K4Na2BiSb in P-6m2 by r2SCAN with spin–orbit coupling => valence spin splitting 0.00 meV, conduction spin splitting 0.00 meV
Li3SbSe3 in R3c by r2SCAN with spin–orbit coupling => valence spin splitting 95 meV, conduction spin splitting 6 meV
AgGeSbO5 in C2/c by r2SCAN with spin–orbit coupling => valence spin splitting 0.00 meV, valence spin splitting coefficient α 0.00 eV Å, conduction spin splitting 0.00 meV, conduction spin splitting coefficient α 0.00 eV Å
Si2PoSe3 in Cm by r2SCAN with spin–orbit coupling => valence spin splitting 87 meV, conduction spin splitting 3 meV, conduction spin splitting coefficient α 0.12 eV Å
C16H13N3O4 in P-1 by r2SCAN with spin–orbit coupling => valence spin splitting 0.00 meV, valence spin splitting coefficient α 0.00 eV Å, conduction spin splitting 0.00 meV, conduction spin splitting coefficient α 0.00 eV Å
YAgW2O8 in P2/c by r2SCAN with spin–orbit coupling => valence spin splitting 0.00 meV, valence spin splitting coefficient α 0.00 eV Å, conduction spin splitting 0.00 meV, conduction spin splitting coefficient α 0.00 eV Å
SrAl4Sb2O12 in I4/m by r2SCAN with spin–orbit coupling => valence spin splitting 0.00 meV, valence spin splitting coefficient α 0.00 eV Å, conduction spin splitting 0.00 meV, conduction spin splitting coefficient α 0.00 eV Å
NaMg2In2Cl7 in C2/m by r2SCAN with spin–orbit coupling => valence spin splitting 0.00 meV, valence spin splitting coefficient α 0.00 eV Å, conduction spin splitting 0.00 meV, conduction spin splitting coefficient α 0.00 eV Å